DFT results

With r2SCAN, we obtain for Na4 S8 Ti1 Y3 (R3̄m) a unit-cell volume (hexagonal axes, 48 atoms) of 1043 Å³. With SevenNet-0 (machine-learned potential), we obtain for rock-salt SnP a cell volume of 174.8 Å³, a number of formula units Z of 4 and a volume per atom of 21.85 Å³. Calculations on F2 Hg2 O3 S1 (Pm) with r2SCAN+D4 yield a unit cell volume of 144.0 Å³ and a number of formula units Z of 1. With r2SCAN, we obtain for Ti2Cr2C3 (C2/m) a unit cell volume of 146.3 Å³ and a number of atoms in the cell of 14. With PBEsol, we obtain for Be3 Hg2 Se3 Te2 (Cm) a unit cell volume (20 atoms) of 463.0 Å³. Calculations on As2 Bi3 Ga1 In4 (I4̄m2) with SevenNet-0 (machine-learned potential) yield a unit cell volume of 681.8 Å³, a number of formula units Z of 2 and a volume per atom of 34.09 Å³. With r2SCAN, we obtain for ThReOsP2 (I-4m2) a unit cell volume of 170.7 Å³, a number of atoms in the cell of 10 and a volume per atom of 17.07 Å³. Calculations on N2 O4 (P2₁/c) with r2SCAN+rVV10 yield a cell volume V (12 atoms) of 146.3 Å³ and a volume per atom of 12.19 Å³. Calculations on NbAgAu3 (Cm) with vdW-DF2 yield a conventional cell volume (Z = 2) of 198.4 Å³. Calculations on Ga1 Rh3 (Fmmm) with HSE06 yield a unit cell volume (16 atoms) of 217.7 Å³. With r2SCAN+rVV10, we obtain for C5 Y4 (Pbam) a unit-cell volume (Z = 2) of 287.3 Å³. Calculations on Cu2 Mn1 Zn1 (P4/mmm) with PBEsol yield a cell volume (Z = 1) of 48.53 Å³. With r2SCAN, we obtain for TlCuCd2As2Se6 (I-42m) a cell volume (Z = 4) of 1288 Å³ and a volume per atom of 26.83 Å³. With HSE12+SOC, we obtain for C2 La1 Rh1 (Amm2) a unit cell volume (Z = 2) of 118.7 Å³ and a volume per atom of 14.84 Å³. With r2SCAN, we obtain for LuB3C3 (P63/mcm) a unit cell volume (Z = 2) of 153.2 Å³. With PET-OMat-S (machine-learned potential), we obtain for Pb3 S4 Sn1 (P4/mmm) a cell volume V (Z = 1) of 212.3 Å³. Calculations on Cd1 Cu1 Zr8 (P4/mmm) with PBEsol yield a volume of the unit cell of 416.0 Å³ and a number of formula units Z of 2. Calculations on Ba1 N2 Si1 (Cmce) with r2SCAN+rVV10 yield a cell volume (32 atoms) of 481.9 Å³. With MACE-MPA-0 (machine-learned potential), we obtain for Ge1 O8 Sn2 Ti1 (R3m) a cell volume V (hexagonal axes) of 954.1 Å³ and a number of formula units Z of 3. With r2SCAN+rVV10, we obtain for LiTlThS3 (Cmcm) a unit cell volume (24 atoms) of 602.6 Å³. With PBEsol, we obtain for Al2 Li3 (R3̄m) a volume of the conventional unit cell (hexagonal axes, 15 atoms) of 240.9 Å³. Calculations on Li7Ge2 (Cmmm) with PBE yield a unit cell volume (Z = 4) of 545.4 Å³. Calculations on B4 Nb1 Ti2 (Immm) with r2SCAN yield a unit cell volume (Z = 2) of 139.0 Å³. With r2SCAN, we obtain for chrysoberyl (BeAl₂O₄) a volume of the conventional unit cell (Z = 4) of 227.6 Å³. Calculations on K1 Mo6 S10 Se2 (P1̄) with revTPSS yield a unit cell volume of 452.2 Å³, a number of formula units Z of 1 and a volume per atom of 23.80 Å³. Calculations on As1 Ge1 V6 (Pm3̄) with r2SCAN+rVV10 yield a volume of the unit cell of 104.4 Å³ and a number of formula units Z of 1. Calculations on Al8 C5 (R3̄m) with PBEsol yield a cell volume V (hexagonal axes, 39 atoms) of 468.8 Å³. Calculations on Na4 Np3 S8 Zr1 (R3̄m) with r2SCAN yield a unit cell volume (hexagonal axes) of 1101 Å³ and a number of formula units Z of 3. Calculations on Cr1 O1 (P4₂/mmc) with PBEsol (remark: not the ground state) yield a unit cell volume (4 atoms) of 44.88 Å³. With PBEsol, we obtain for Ag3 B2 Ga1 O12 Zn6 (I222) a unit-cell volume (48 atoms) of 531.0 Å³. Calculations on Al1 Fe1 Ni1 Zr1 (F4̄3m) with r2SCAN yield a unit-cell volume (16 atoms) of 227.5 Å³. With PBEsol, we obtain for B1 YS a unit-cell volume (8 atoms) of 162.8 Å³.